Simulation summary

compound, symmetry, functional, remark, energy of mixing from Pd2SeS3 and Pd2SeTe3 in the P21 structure [meV/atom]
Pd4Se2Te3S3, P1, LDA, doubtful: it includes the strain energy of another functional's geometry, 45.59